{"compound": "CuOsCl6", "space_group": "C2/m", "method": "r2SCAN+rVV10", "unit-cell volume (Z = 2) [Å³]": 364.2}
{"compound": "ScTaO4", "space_group": "I-4m2", "method": "WC", "unit-cell volume (12 atoms) [Å³]": 157.1}
{"compound": "Y2Ag6Al", "space_group": "C2/m", "method": "SG4", "unit-cell volume (Z = 2) [Å³]": 353.1}
{"compound": "ZnZrO3", "space_group": "Pc", "method": "DFT (r2SCAN)", "unit-cell volume [Å³]": 932.8, "number of atoms in the cell": 80, "volume per atom [Å³]": 11.66}